First-principles data

- BaMn2PAs (I4mm): HSE (remark: other calculations of this phase find no net moment) total magnetic moment 7.12 μB/formula unit
- Cu2HgSnSeS3 (Cm): HSE06+D3 total magnetic moment 0.00 μB/formula unit